Simulation summary

[r²SCAN+rVV10] IrY4Te2S [P2/m]: calculated band gap E_g = 0.00 eV
[r²SCAN] Sr5Mg [P4/mmm]: mean atomic volume = 50.2 Å³ per atom
[r²SCAN] ScBaB12 [Fm-3m]: mean atomic volume = 10.3 Å³ per atom
[r²SCAN] W4Nb9NaSe2 [P4/mmm]: net magnetic moment μ = 0.00 μ_B/atom
[vdW-DF3-opt2] Cu3W [P6_3/mmc]: DOS within ~0.2 eV of E_F = 0.665 states/eV per atom
[r²SCAN+rVV10 with HSE06 band edges] KNdS2 [R-3m], Mg on Nd's site (remark: further charges may be stable): non-4f unpaired-electron count for net charge +1 = 0.00, non-4f unpaired-electron count for net charge 0 = 1, non-4f unpaired-electron count for net charge -1 = 0.00
[r²SCAN] CoLiN [Pnma]: main component V_zz of the EFG tensor at Li = 0.108 ×10²¹ V/m², EFG asymmetry parameter η at the Li site = 0.86, modulus of the lithium nuclear quadrupole coupling e²Qq/h = 0.105 MHz, highest nuclear quadrupole resonance frequency of lithium = 0.059 MHz, main component V_zz of the EFG tensor at Co = -6.77 ×10²¹ V/m², EFG asymmetry parameter η at the Co site = 0.87
[r²SCAN] Ni2AuAl [P4/mmm]: calculated electronic band gap E_g with SOC included = 0.00 eV